Calculated properties

[r2SCAN+rVV10] monoclinic Ca5GeBr12 (space group C2/m): convex hull distance ΔE_hull = 3 meV/atom, cohesive energy = 3.83 eV per atom, mass density = 3.59 g cm⁻³
[DFT-r2SCAN] monoclinic Nb7Ta3 (space group C2/m): elastic tensor component C44 = 46.3 GPa, elastic tensor component C55 = 52.9 GPa, elastic tensor component C66 = 42.9 GPa, elastic tensor component C15 = 7.3 GPa, elastic tensor component C25 = -11.9 GPa, elastic tensor component C35 = 4.0 GPa
[DFT-r2SCAN] IrPd3Ge2 (space group Ibam): CIE 1976 lightness = 78, CIE 1976 a* coordinate = 2, b* = 3, chroma (C*_ab) = 4
[BLYP] monoclinic Si2CGe (space group C2/m) (remark: doubtful: a label or description may not fit the structure that was computed): calculated band gap = 0.00 eV